hybrid DFT (HSE06) run on FeP4O11 (P-1) finished: maximum absolute site-projected moment within Fe spheres = 3.48 μ_B
r2SCAN+rVV10 run on ZnCu2GeTe4 (I-42m, no. 121), T = 300 K finished: 50% thermal conductivity accumulation frequency = 35 1/cm, 90% thermal conductivity accumulation frequency = 75 1/cm
DFT (r2SCAN) run on Co3MoTi4 (P4/mmm, no. 123) finished: partial DOS of Ti 3d states at E_F per eV and Ti atom = 0.67, partial DOS of Mo 4d states at E_F per eV and Mo atom = 1.02, partial DOS of Co 3d states at E_F per eV and Co atom = 0.21
DFT (r2SCAN) run on PdBiSbO6 (P-31c, no. 163) finished: unsigned quadrupole coupling constant (QCC) of Sb = 75.5 MHz, highest-frequency Sb NQR line = 22.6 MHz, electric field gradient (EFG) V_zz at oxygen nuclei = -12.7 ×10²¹ V/m², O-site field-gradient asymmetry parameter = 0.38, unsigned quadrupole coupling constant (QCC) of O = 7.89 MHz, highest-frequency O NQR line = 2.30 MHz
DFT (r2SCAN) run on BiZrHf (P4/nmm, no. 129) finished: bare Drude plasma energy = 3.96 eV, lowest bare plasma energy over all polarisations = 2.40 eV, lowest plasmon energy = 17.18 eV, solar absorptivity of the opaque material = 46 %, T_lum (film thickness 10 nm) = 24 %, spectral extent of optical hyperbolicity = 0.00 eV
DFT (r2SCAN) run on HfTiCN (C2/m, no. 12) finished: DOS within ~0.4 eV of E_F = 0.295 states/eV per atom
DFT (r2SCAN) run on Rh5TaTi2 (Pbam, no. 55) finished: electric field gradient (EFG) V_zz at titanium nuclei = -1.10 ×10²¹ V/m², Ti-site field-gradient asymmetry parameter = 0.66, unsigned quadrupole coupling constant (QCC) of Ti = 6.55 MHz, highest-frequency Ti NQR line = 1.34 MHz, electric field gradient (EFG) V_zz at tantalum nuclei = 11.9 ×10²¹ V/m², Ta-site field-gradient asymmetry parameter = 0.21
BEEF-vdW run on Al2Ni3Ca (P6/mmm, no. 191), neutral calcium-site vacancy (V_Ca), supercell size: 36 atoms finished: DOS within ~0.4 eV of E_F = 0.479 states/eV per atom